Simulation summary

C24H32N2NiO10 in #2 by r2SCAN+rVV10 → electron mass (at 4° from [1−11]) 3.1 m_e, electron mass (at 6° from [1−1−1]) 5.3 m_e, electron mass (at 24° from [110]) 49 m_e
Li5Cu(PO4)2 in #6 by r2SCAN → electron density of states mass 0.58 m_e, effective density of conduction states at 300 K 1.1e+19 per cm³, distance to the next conduction band 2.70 eV, hole mass 6.0 m_e, hole density of states mass 9.0 m_e, effective density of valence states at 300 K 6.7e+20 per cm³
Ba2Fe2As4O11 in #140, gap: HSE06, wavelength: 589, thickness: 500 by r2SCAN+U with independent particles and HSE06's gap, where absorption reaches 1 per μm → photon energy at which absorption reaches 1 per μm 3.84 eV
SnSiSe3 in #11 by rev-vdW-DF2 → density 4.79 g/cm³
Aurivillius-phase strontium bismuth niobate in #36, on the r2SCAN structure by mTASK → calculated band gap 3.42 eV; vs measured: band gap = 3.43 eV (orthorhombic)
chromium niobium iodide (CrNbI6) in #8 by r2SCAN+U+rVV10 → hole mass (at 5° from a) 5.6 m_e, hole mass (at 5° from the normal to the ab plane) 13 m_e, hole mass (along b) 15 m_e
P21/m HfSe3(101) on P63mc InN(10-10) by r2SCAN+rVV10 → work of separation 1.02 J/m², shortest distance across 2.08 Å, interface dipole 1.11 eV
RbLi6TaO6 in R-3m by r2SCAN shifted to the HSE06 gap → onset of direct absorption at 1 per μm 6.51 eV, calculated onset above band gap 0.38 eV, onset of direct absorption at 10 per μm 6.64 eV, direct absorption at 589 nm 0.00 per μm, efficiency of an ideal solar cell 0.5 μm thick by direct absorption 0.0 %
Y2CTe in R-3m by r2SCAN → resistivity times mean free path along worst axis 157 ×10⁻¹⁶ Ω m²
ruthenium cobalt silicide (Ru2CoSi) in #216 by HSE06 (remark: without LO-TO splitting) → top optical phonon 268 cm-1
lanthanum nickel iridium germanide (LaNiIrGe2) in #119 by r2SCAN → states at the Fermi level per eV per atom of its element (La 5d) 0.57, states at the Fermi level per eV per atom of its element (La 4f) 0.076, states at the Fermi level per eV per atom of its element (Ni 3d) 0.34, states at the Fermi level per eV per atom of its element (Ir 5d) 0.39, states at the Fermi level per eV per atom of its element (Ge 4s) 0.032, states at the Fermi level per eV per atom of its element (Ge 4p) 0.22
lanthanum hafnium copper phosphide (LaHf2CuP4) in #63 by r2SCAN → reflectance (450 nm) 51 %, reflectance (550 nm) 49 %, reflectance (633 nm) 48 %, reflectance (650 nm) 48 %
IrBi2 intermetallic in #14 by r2SCAN with spin–orbit coupling (remark: The undoped crystal's own electrons and holes change the coefficient by 10 μV/K or more up to 10²⁰ per cm³ at 300 K, up to 10²⁰ at 600 K and up to 10²¹ at 900 K, and the second set's often at heavier doping and lower temperature too. Those values, of which some even have their sign reversed, hang on the overlap, and on giving electrons and holes the same relaxation time. HSE06 gives these bands a gap of 0.07 eV) → undoped Seebeck coefficient (third, 300 K) 19 μV/K, undoped Seebeck coefficient (third, 600 K) 37 μV/K, undoped Seebeck coefficient (third, 900 K) 25 μV/K
calcium thallium bromide (CaTl2Br4) in #12, (100) facet, 6.1 Å film by PBEsol → surface energy 0.09 J/m2
MgCu2SnTe4 in I-42m by r2SCAN → lattice constant a 6.231 Å, lattice constant c 12.36 Å, density 5.402 g/cm³, mean distance to the nearest neighbour 2.641 Å
potassium radium bromide (K3RaBr4) in #194 by r2SCAN+rVV10 → energy above hull 33 meV/atom, cohesive energy 3.22 eV/atom, density 3.75 g/cm³, formation energy with spin-orbit coupling -1.894 eV/atom